Computed values

[r2SCAN meta-GGA] AlLa [Cmcm, #63]: unit-cell parameter a = 9.473 angstrom, lattice parameter b = 7.793 angstrom, lattice parameter c = 5.756 angstrom
[r2SCAN meta-GGA] LaTe₂ [C2/m, #12], uniaxial [100] strain of +1.5%: unit-cell parameter a = 9.285 angstrom, lattice parameter b = 5.781 angstrom, lattice parameter c = 8.506 angstrom, crystallographic density D_x = 5.825 g/cm3, mean nearest-neighbour (NN) spacing = 3.114 angstrom, smallest first-neighbour distance of tellurium = 2.853 angstrom [measured: unstrained LaTe2 (Fe2As structure, P4/nmm): density = 6.82 g/cm³]
[r2SCAN+D3(BJ)] SnHf₂S₄Se₂ [P3m1, #156], bismuth atom occupying a sulfur lattice site (site 4 of 4), 1/16 substitution: unit-cell parameter a = 3.688 angstrom, lattice parameter c = 18.28 angstrom, avg. dopant–NN distance (3 neighbors) = 3.015 angstrom, atomic volume change ΔΩ/Ω_0 = 1.324 %
[DFT (PBEsol)] CeIr2Sn2 [Cmme]: unit-cell parameter a = 6.201 angstrom, lattice parameter b = 6.209 angstrom, lattice parameter c = 10.89 angstrom